Within r2SCAN meta-GGA, CaAg2Zn9 in R-3m is found to have a plasma frequency of 3.86 eV, a rms Fermi velocity of 6.30 ×10⁵ m/s, a resistivity times mean free path of 23.5 ×10⁻¹⁶ Ω m², a lowest plasma frequency of 3.69 eV, a highest plasma frequency of 3.94 eV and a resistivity times mean free path along best axis of 22.3 ×10⁻¹⁶ Ω m².
Ir5Ga4Al in P4/mmm was studied in r2SCAN meta-GGA, where its plasma frequency equals 4.56 eV, its rms Fermi velocity equals 5.36 ×10⁵ m/s, its resistivity times mean free path equals 17.5 ×10⁻¹⁶ Ω m², its lowest plasma frequency equals 4.47 eV, its highest plasma frequency equals 4.74 eV and its resistivity times mean free path along best axis equals 14.3 ×10⁻¹⁶ Ω m².
InGa3Sn in P-1 was studied in r2SCAN meta-GGA, where its plasma frequency equals 7.50 eV, its rms Fermi velocity equals 10.9 ×10⁵ m/s, its resistivity times mean free path equals 10.3 ×10⁻¹⁶ Ω m², its lowest plasma frequency equals 6.78 eV, its highest plasma frequency equals 8.30 eV and its resistivity times mean free path along best axis equals 8.63 ×10⁻¹⁶ Ω m².
Within r2SCAN meta-GGA, ScCo3Zn9 in C2/m is found to have a plasma frequency of 3.51 eV, a rms Fermi velocity of 3.89 ×10⁵ m/s, a resistivity times mean free path of 17.5 ×10⁻¹⁶ Ω m², a lowest plasma frequency of 2.99 eV, a highest plasma frequency of 3.79 eV and a resistivity times mean free path along best axis of 14.6 ×10⁻¹⁶ Ω m².
Within r2SCAN meta-GGA, Ti4SnC2Bi in P-6m2 is found to have a plasma frequency of 4.82 eV, a rms Fermi velocity of 4.94 ×10⁵ m/s, a resistivity times mean free path of 11.3 ×10⁻¹⁶ Ω m², a lowest plasma frequency of 1.90 eV, a highest plasma frequency of 5.75 eV and a resistivity times mean free path along best axis of 8.04 ×10⁻¹⁶ Ω m².
Y3RuZn2 in Cmmm was studied in r2SCAN meta-GGA, where its plasma frequency equals 3.47 eV, its rms Fermi velocity equals 4.02 ×10⁵ m/s, its resistivity times mean free path equals 17.3 ×10⁻¹⁶ Ω m², its lowest plasma frequency equals 3.21 eV, its highest plasma frequency equals 3.64 eV and its resistivity times mean free path along best axis equals 16.0 ×10⁻¹⁶ Ω m².
Within r2SCAN meta-GGA, Sc2Fe2GeSiC in Cm is found to have a plasma frequency of 2.42 eV, a rms Fermi velocity of 2.88 ×10⁵ m/s, a resistivity times mean free path of 25.9 ×10⁻¹⁶ Ω m², a lowest plasma frequency of 1.79 eV, a highest plasma frequency of 2.78 eV and a resistivity times mean free path along best axis of 20.0 ×10⁻¹⁶ Ω m².
Zr2CP in P6_3/mmc was studied in r2SCAN meta-GGA, where its plasma frequency equals 4.25 eV, its rms Fermi velocity equals 5.08 ×10⁵ m/s, its resistivity times mean free path equals 14.2 ×10⁻¹⁶ Ω m², its lowest plasma frequency equals 2.07 eV, its highest plasma frequency equals 4.99 eV and its resistivity times mean free path along best axis equals 10.2 ×10⁻¹⁶ Ω m².
Cm in Fm-3m was studied in r2SCAN meta-GGA, where its plasma frequency equals 3.92 eV, its rms Fermi velocity equals 4.20 ×10⁵ m/s and its resistivity times mean free path equals 14.1 ×10⁻¹⁶ Ω m².
Pd14CuTe in Amm2 was studied in r2SCAN meta-GGA, where its plasma frequency equals 2.97 eV, its rms Fermi velocity equals 2.10 ×10⁵ m/s, its resistivity times mean free path equals 14.0 ×10⁻¹⁶ Ω m², its lowest plasma frequency equals 2.32 eV, its highest plasma frequency equals 3.33 eV and its resistivity times mean free path along best axis equals 11.2 ×10⁻¹⁶ Ω m².
Rb2MgU2S6 in C2/m was studied in r2SCAN+rVV10, where its plasma frequency equals 0.64 eV, its rms Fermi velocity equals 1.54 ×10⁵ m/s, its resistivity times mean free path equals 196 ×10⁻¹⁶ Ω m², its lowest plasma frequency equals 0.06 eV, its highest plasma frequency equals 1.09 eV and its resistivity times mean free path along best axis equals 68.2 ×10⁻¹⁶ Ω m².
Mg4HfNb3N8 in R-3m was studied in r2SCAN meta-GGA, where its plasma frequency equals 4.33 eV, its rms Fermi velocity equals 5.56 ×10⁵ m/s, its resistivity times mean free path equals 15.2 ×10⁻¹⁶ Ω m², its lowest plasma frequency equals 2.53 eV, its highest plasma frequency equals 4.99 eV and its resistivity times mean free path along best axis equals 11.5 ×10⁻¹⁶ Ω m².
Within r2SCAN meta-GGA, SrMg in C2/m is found to have a plasma frequency of 3.96 eV, a rms Fermi velocity of 5.60 ×10⁵ m/s, a resistivity times mean free path of 19.0 ×10⁻¹⁶ Ω m², a lowest plasma frequency of 3.63 eV, a highest plasma frequency of 4.22 eV and a resistivity times mean free path along best axis of 17.9 ×10⁻¹⁶ Ω m².
Within r2SCAN+rVV10, Ba6BiPo2I3 in C2/m is found to have a plasma frequency of 3.00 eV, a rms Fermi velocity of 6.37 ×10⁵ m/s, a resistivity times mean free path of 35.6 ×10⁻¹⁶ Ω m², a lowest plasma frequency of 2.94 eV, a highest plasma frequency of 3.03 eV and a resistivity times mean free path along best axis of 34.9 ×10⁻¹⁶ Ω m².
TaCoIrCu in F-43m was studied in r2SCAN meta-GGA, where its plasma frequency equals 3.48 eV, its rms Fermi velocity equals 4.00 ×10⁵ m/s and its resistivity times mean free path equals 17.4 ×10⁻¹⁶ Ω m².
RhPdB in C2/m was studied in r2SCAN meta-GGA, where its plasma frequency equals 5.02 eV, its rms Fermi velocity equals 5.02 ×10⁵ m/s, its resistivity times mean free path equals 10.3 ×10⁻¹⁶ Ω m², its lowest plasma frequency equals 4.55 eV, its highest plasma frequency equals 5.43 eV and its resistivity times mean free path along best axis equals 8.27 ×10⁻¹⁶ Ω m².